With PET-MAD-S 1.6 (machine-learned potential), we obtain for Pb$_2$GeSiO$_8$ in Cmm2, #35 a conventional cell volume of 266.3 Å³, a number of formula units Z of 2 and a volume per atom of 11.10 Å³.